DFT results

Ti2PdNi3Al2 in P3m1, trigonal, +1% uniaxial strain along [1-100] | vdW-DF2 | DOS near EF (about ±0.2 eV): 0.756 states/eV per atom
KTiS2(11-20) in R3m, rhombohedral, 5.3 Å film | DFT (LDA) | DOS near EF (about ±0.2 eV): 0.455 states/eV per atom
Pt6CuSb in Fm-3m, cubic | r2SCAN+D3(BJ) | DOS near EF (about ±0.2 eV): 0.678 states/eV per atom
VNb2Mn3 in P4/mmm, tetragonal | DFT (LDA) | DOS near EF (about ±0.2 eV): 0.408 states/eV per atom
NbSn2S6 in C2/m, +3% uniaxial strain along [001] | LDA (VWN) | DOS near EF (about ±0.2 eV): 0.214 states/eV per atom
Ba2LaZrO6 in C2/m, monoclinic, -2.4% uniaxial strain along [010], other dimensions held | optB86b-vdW | DOS near EF (about ±0.2 eV): 0.993 states/eV per atom
Ni2In in C2/m, monoclinic | DFT-PBEsol | DOS near EF (about ±0.2 eV): 0.817 states/eV per atom
MoNiCu2(110) in P4mm, tetragonal, 5.5 Å film | DFT-HSE06 (remark: doubtful) | DOS near EF (about ±0.2 eV): 0.630 states/eV per atom
FeCoPBr in Pmm2, orthorhombic, two-dimensional structure, 4 layers | rev-vdW-DF2 | DOS near EF (about ±0.2 eV): 0.696 states/eV per atom
CoNi4Cu3 in Cmmm, orthorhombic | HISS | DOS near EF (about ±0.2 eV): 0.265 states/eV per atom | spin polarization near the Fermi level: 0.89 % | highest spin magnetic moment among all atomic sites: 2.002 μB
CrNi5 in P4/mmm, tetragonal | AM05 | DOS near EF (about ±0.2 eV): 1.591 states/eV per atom | spin polarization near the Fermi level: -49.66 % | highest spin magnetic moment among all atomic sites: 0.608 μB
TaCo3 in Pmmn | DFT-HSE06 | DOS near EF (about ±0.2 eV): 0.411 states/eV per atom | spin polarization near the Fermi level: -27.12 % | highest spin magnetic moment among all atomic sites: 1.855 μB
Ti4AuSiN2 in P-6m2 | DFT-r2SCAN | DOS near EF (about ±0.2 eV): 0.428 states/eV per atom
TiMo4Al in C2/m, monoclinic | DFT-PBEsol | DOS near EF (about ±0.2 eV): 0.823 states/eV per atom
A15 Cr3Pt | HSEsol | DOS near EF (about ±0.2 eV): 0.962 states/eV per atom
Au5NiP in P4/mmm, tetragonal | DFT-HSE06 | DOS near EF (about ±0.2 eV): 0.391 states/eV per atom